DFT results

formula, symmetry, functional, remark, total magnetic moment per atom [μB/atom]
Rb3NaOs2O8, P-3m1, DFT-r2SCAN, -, 0.00
Ca2LaSc, P4mm, DFT-r2SCAN, -, 0.04
CaLa2IrO6, P21/c, DFT-r2SCAN, the magnetic order is undecided, 0.10
Mn3TiN3, Cmc21, DFT-r2SCAN, -, 0.00